Simulation summary

Q: What does GFN1-xTB (tight binding) give for LiMo₆S₈ (space group R3̄)?
A: The cell volume V (hexagonal axes) is 815.4 Å³, the number of atoms in the cell is 45 and the volume per atom is 18.12 Å³.

Q: What does TM give for LaPtZn (space group P-6m2)?
A: The unit cell volume is 65.33 Å³ and the number of atoms in the cell is 3.

Q: What does r2SCAN+rVV10 give for MgCN2 (space group I-42d)?
A: The volume of the unit cell (Z = 8) is 431.0 Å³ and the volume per atom is 13.47 Å³.

Task: estimate the r2SCAN result for AlFe₃Si₂ (space group P4/mmm).
Answer: conventional cell volume (6 atoms) 63.22 Å³ and volume per atom 10.54 Å³